First-principles data

[r²SCAN+rVV10] Na2YGaI6 (R3): computed E_g^dir (with SOC) = 2.84 eV
[r2SCAN meta-GGA] CoFe3Np2 (P6_3/mmc): maximum magnetic moment on an individual atom = 3.72 Bohr magnetons, magnetization = 0.02 T, magnitude of the spin polarisation P at the Fermi energy = 60 %, ferromagnetic stabilization energy relative to the lowest competing magnetic order = -207 meV per magnetic atom
[r2SCAN meta-GGA] CuPt9Y2 (P4/mmm): ratio of absorption cross-section to particle volume for a small sphere suspended in water at wavelengths of 400 to 700 nm = 12 μm²/μm³, ratio of absorption cross-section to particle volume for a small sphere suspended in water at wavelengths of 700 to 1350 nm = 5.5 μm²/μm³
[r²SCAN+U] UPO4Cl (Cmcm): conduction-band density-of-states effective mass = 6.7 m_0, conduction-band effective DOS at 300 K = 4.4e+20 cm⁻³, energy separation to the next conduction band of the same spin = 0.00 eV, spin splitting between the conduction band edges = 0.96 eV, hole effective mass = 7.3 m_0, effective hole mass for density of states calculations = 7.0 m_0
[HSE06 hybrid DFT] NaBH4 (P4_2/nmc), H vacancy: (+/0) thermodynamic transition level above the valence band edge = 4.21 eV, (+/0) thermodynamic transition level below the conduction band edge = 3.41 eV, (0/-) thermodynamic transition level above the valence band edge = 5.34 eV
[r²SCAN with HSE06 band edges] ScBiSr2O6 (P2_1/c), Sn-for-Bi substitution: FWHM at 300 K of the luminescence from electron capture by a centre of charge 0 = 0.60 eV
[rev-vdW-DF2] rock-salt LaSb (Fm-3m): ΔE_f = -1.29 eV per atom; vs experimental value: formation enthalpy = -1.54 eV/atom (NaCl type)
[DFT (PBEsol)] Zn3Cd2S4Se (R3m) (remark: without LO-TO splitting): highest-frequency Γ mode without LO–TO splitting = 334 1/cm